{"formula": "C1 Si7", "sg": "I-42m", "xc": "PBE", "cell volume V [Å³]": 278.1, "number of formula units Z": 2, "volume per atom [Å³]": 17.38}
{"formula": "Ca1 In2", "sg": "Fd-3m", "xc": "PET-OMat-S (machine-learned potential)", "cell volume [Å³]": 674.0, "number of atoms in the cell": 24}